PtRuMnV (Pmmm) by DFT-r2SCAN -> cell volume 56.04 Å³, number of atoms in the cell 4
Ca3VN3 (Cmcm) by PET-OMat-S (machine-learned potential) -> cell volume 450.4 Å³, number of atoms in the cell 28
VBaCs₂I₆ (P2₁/c) by DFT-PBE -> cell volume (Z = 2) 943.6 Å³
RhGa3 (P42/mnm) by DFT-r2SCAN -> cell volume (Z = 4) 276.5 Å³
Mo₅W₂V (I4/mmm) by mBEEF -> cell volume (Z = 2) 241.8 Å³
rock-salt scandium nitride by r2SCANh -> cell volume 90.72 Å³, number of atoms in the cell 8, volume per atom 11.34 Å³
TiAg₂MgS₄ (I4̄) by DFT-r2SCAN -> cell volume (Z = 2) 363.2 Å³
Sn3Pb (I-42d) by DFT-PBEsol -> cell volume (Z = 4) 449.9 Å³
tetradymite-type Sb₂SeTe₂ by rev-vdW-DF2 -> cell volume (hexagonal axes, Z = 3) 461.9 Å³
VSr₃O₄ (P2/c) by DFT-HSE06 -> cell volume (Z = 2) 240.9 Å³
cubic Laves phase Ir₂Zr by DFT-r2SCAN -> cell volume (Z = 8) 404.2 Å³
PtBr₂ (platinum(II) bromide) (Pnnm) by r2SCAN+rVV10 -> cell volume (Z = 2) 157.8 Å³
Rh₃FeZr₈ (C222) by DFT-r2SCAN -> cell volume 472.6 Å³, number of atoms in the cell 24
BiAlS₂ (P2/c) by DFT-PBEsol -> cell volume (8 atoms) 172.4 Å³
MnSe₂O₅ (C2/c) by DFT-HSE06 -> cell volume 467.1 Å³, number of formula units Z 4
3R-tantalum carbosulfide by optB86b-vdW -> cell volume (hexagonal axes) 238.7 Å³, number of atoms in the cell 15, volume per atom 15.91 Å³
Ag3Cu5 (Cmmm) by DFT-PBEsol -> cell volume 214.5 Å³, number of atoms in the cell 16, volume per atom 13.41 Å³
NbTiO₄ (Pmma) by DFT-PBEsol -> cell volume 215.4 Å³, number of formula units Z 2, volume per atom 17.95 Å³
V₂Ag₂MgBaO₈ (P3̄) by r2SCAN+D3(BJ)-ATM -> cell volume (14 atoms) 187.7 Å³
CoP2 (P21/c) by DFT-r2SCAN -> cell volume (12 atoms) 155.2 Å³, volume per atom 12.93 Å³
CrIn₂O₆ (I4̄2m) by PET-MAD-S 1.6 (machine-learned potential) -> cell volume 220.4 Å³, number of formula units Z 2
GeS2 (Ibam) by PET-OMat-S+D3(BJ) (machine-learned potential) (remark: doubtful: it relaxed to a cell whose proportions differ from the given one's by over 8%) -> cell volume 308.1 Å³, number of atoms in the cell 12
LaMnAgGe2 (I-4m2) by DFT-r2SCAN -> cell volume 204.3 Å³, number of atoms in the cell 10
AuLaO₂ (R3̄m) by TM -> cell volume (hexagonal axes, Z = 3) 230.8 Å³
chalcopyrite zinc germanium phosphide (I4̄2d) by r2SCAN+rVV10 -> cell volume (16 atoms) 315.4 Å³
RhRu₃ (P6̄m2) by DFT-r2SCAN -> cell volume (Z = 1) 54.23 Å³, volume per atom 13.56 Å³
AuScSr₂O₆ (Fm3̄m) by MACE-MPA-0 (machine-learned potential) -> cell volume (Z = 4) 536.9 Å³
BiRhS (P2₁3) by DFT-r2SCAN -> cell volume (Z = 4) 236.5 Å³
ScTeSe (Cm) by DFT (LDA) -> cell volume 305.2 Å³, number of atoms in the cell 12
BaPBiO₆ (P312) by MS-PBEl -> cell volume (Z = 1) 135.3 Å³, volume per atom 15.04 Å³
NaKPH (P3m1) by DFT-PBEsol -> cell volume 88.69 Å³, number of atoms in the cell 4
AlIn₄Rh₅ (C2/m) by r2SCAN+rVV10 -> cell volume 313.6 Å³, number of formula units Z 2